compound & symmetry & case & method & result \\
\hline
wurtzite aluminum nitride & P6$_3$mc & H interstitial defect paired with Ca replacing Al & HSE & total magnetic moment in charge state +1 1 μB; total magnetic moment in charge state 0 0 μB; total magnetic moment in charge state -2 0 μB \\
Ba2Ca2SbAsO & I4mm & - & r²SCAN+rVV10 and r²SCAN & square of the largest thickness-shear coupling factor k 0.6 %; max. e31,f (clamped film) 0.26 C m⁻²; maximum thin-film energy harvesting figure of merit 0.4 GPa \\
Y4ScSe5 & I4/m & - & r²SCAN & resistivity–mean free path product along the worst axis 12.5 ×10⁻¹⁶ Ω m² \\
CsCrTiV$_2$O$_8$ & Cm & - & r²SCAN+U & enthalpy of formation -2.60 eV/atom \\
fergusonite lutetium niobate & C2/c & - & GGA-PBEsol & calculated E$_{gap}$ 3.55 eV \\
rhombohedral Fe$_8$Ga & R$\bar{3}$ & (02$\bar{2}$1) slab & r²SCAN & surface energy per unit area 2.44 J m-2 \\
orthorhombic InN$_4$PZn$_2$ & Pmn2$_1$ & at 600 K & r²SCAN & cubic anharmonicity of the forces at classical thermal amplitudes as a percentage of the harmonic term 20; percent 4-phonon contribution to τ⁻¹ of heat-carrying phonons 8; tunnelling contribution as a percentage of thermal conductivity 2 \\
orthorhombic ordered K$_2$Si$_{0.5}$Ge$_{0.5}$P$_2$ & I222 & +2% uniaxial strain along [001] & GGA-PBEsol & ΔE vs. the undeformed cell 1.292 meV atom⁻¹; uniaxial stress (+ tensile, − compressive) 0.744 GPa \\